Simulation summary

YZrAu intermetallic [No. 11]
functional: r2SCAN
nearest neighbours (Zr–Au): 2.77 Å
nearest neighbours (Y–Au): 3.04 Å

Ba3Ag intermetallic [No. 71]
functional: r2SCAN
nearest neighbours (Ba–Ag): 3.37 Å

Ta3Nb7 intermetallic [No. 12]
functional: r2SCAN
nearest neighbours (Nb–Nb): 2.84 Å
nearest neighbours (Ta–Nb): 2.84 Å

La6GaSb2 (lanthanum gallium antimonide) [No. 189]
functional: r2SCAN+rVV10
nearest neighbours (La–Ga): 3.12 Å
nearest neighbours (La–Sb): 3.33 Å